CdHg2S2Te2Zn [P3m1]
functional: Stillinger-Weber (force field)
volume of the conventional unit cell (16 atoms): 445.1 Å³
volume per atom: 27.82 Å³

CaCu5-type Cu5Y
functional: DFT-PBEsol
cell volume V (6 atoms): 85.64 Å³

Ge2HoNb2Ru4 [P4/mmm]
functional: DFT-PBE
unit cell volume: 155.8 Å³
number of atoms in the cell: 9

rock-salt gallium mononitride [Fm-3m]
functional: PBE+D2
cell volume: 76.60 Å³
number of formula units Z: 4

AsBiIn2 [P-4m2]
functional: DFT-r2SCAN
conventional cell volume: 106.0 Å³
number of formula units Z: 1
volume per atom: 26.49 Å³

Al2As3Ga2Sb [Amm2]
functional: BLYP+D3(BJ)
cell volume V: 391.8 Å³
number of formula units Z: 2

LiGaO2 (lithium metagallate) [I41/amd]
functional: SevenNet-l3i5 (machine-learned potential)
cell volume V: 145.7 Å³
number of formula units Z: 4
volume per atom: 9.105 Å³

Cd2In2O5 [R3m]
functional: DFT-r2SCAN
unit cell volume (hexagonal axes): 396.4 Å³
number of formula units Z: 3

Br4K3Na [Cmmm]
functional: DFT-PBEsol
cell volume V: 525.5 Å³
number of atoms in the cell: 16

AlIn3P4 [Cmce]
functional: PET-OMat-S (machine-learned potential)
cell volume V (32 atoms): 656.9 Å³

NaLa2Sb3SeI [C2/m]
functional: r2SCAN+rVV10
unit-cell volume (Z = 4): 953.3 Å³

Ruddlesden-Popper Ba2O4Zr [I4/mmm]
functional: DFT-HSE06
conventional cell volume: 235.3 Å³
number of atoms in the cell: 14
volume per atom: 16.81 Å³

LaHf3As4 [P-3m1]
functional: r2SCAN+rVV10
unit cell volume (Z = 10): 1739 Å³

AlLi4O6Sb [C2]
functional: DFT-r2SCAN
unit cell volume (Z = 2): 212.9 Å³
volume per atom: 8.870 Å³

CSiSn2 [Cm]
functional: MACE-MPA-0 (machine-learned potential)
cell volume: 172.2 Å³
number of formula units Z: 2

Co4Cr5Ge4Mn3 [P-43m]
functional: DFT-PBEsol
remark: doubtful
cell volume: 185.3 Å³
number of atoms in the cell: 16

27R-carborundum
functional: EDIP (force field)
unit cell volume (hexagonal axes): 560.4 Å³
number of formula units Z: 27
volume per atom: 10.38 Å³

Ba2Cl2Cu3O4 [I4/mmm]
functional: SCAN
volume of the conventional unit cell: 423.9 Å³
number of formula units Z: 2
volume per atom: 19.27 Å³

MnSb2Si [P3m1]
functional: MACE-MPA-0 (machine-learned potential)
remark: doubtful: it relaxed to a cell whose proportions differ from the given one's by over 8%
volume of the conventional unit cell: 116.1 Å³
number of formula units Z: 1

Hg3Sn3S2Te4 [P4mm]
functional: DFT-PBEsol
cell volume: 323.5 Å³
number of formula units Z: 1

FePtRhGe [F-43m]
functional: HISS
remark: doubtful
cell volume V: 224.1 Å³
number of atoms in the cell: 16

ScIn2P2As [P-6m2]
functional: PBE+D3(BJ)
cell volume: 163.0 Å³
number of formula units Z: 1

ThCr2Si2-type SrCo2Si2 [I4/mmm]
functional: DFT-r2SCAN
conventional cell volume: 165.2 Å³
number of atoms in the cell: 10
volume per atom: 16.52 Å³

Rb2SnTe4 [Pnma]
functional: r2SCAN+rVV10
unit cell volume (28 atoms): 1094 Å³

Co5MoNbW [Amm2]
functional: PET-OMat-S (machine-learned potential)
unit cell volume (16 atoms): 202.1 Å³

HfSnO4 [P21212]
functional: DFT-r2SCAN
cell volume (12 atoms): 144.1 Å³
volume per atom: 12.01 Å³

Pt3Se4Te2 [P3m1]
functional: DFT (LDA)
unit cell volume (Z = 1): 190.4 Å³
volume per atom: 21.16 Å³

Ga6NP2Sb3 [P3m1]
functional: DFT-PBEsol
unit-cell volume: 271.4 Å³
number of atoms in the cell: 12

Ga2NiY [Cmcm]
functional: DFT-r2SCAN
cell volume V (16 atoms): 274.2 Å³

MgCdHg4O6 [P3m1]
functional: DFT-PBEsol
conventional cell volume: 196.0 Å³
number of formula units Z: 1

SSeZr [P-3m1]
functional: rev-vdW-DF2
conventional cell volume: 142.6 Å³
number of formula units Z: 2

CsSbSe2 [P21/c]
functional: B3LYP
unit cell volume (Z = 4): 689.3 Å³
volume per atom: 43.08 Å³